Simulation summary

Compound; Symmetry; Case; Functional; Remark; Result
Cu1 K1 S3 Zr1; Cmcm; point defect Va_K, at the defect's most favorable μ limit; r2SCAN with HSE06 band edges; -; "formation energy with Fermi level at valence band top (charge 0) 0.46 eV; formation energy with Fermi level at valence band top (charge -1) 0.47 eV"
Au2CdSiS4; Pmn21; -; PET-MAD-S 1.6 (machine-learned potential); without LO-TO splitting; highest zone-center phonon frequency 505 cm⁻¹